Ge2MoO6 (C2/c), (110) surface / r²SCAN+U / H adsorption energy at an anion site: -0.95 eV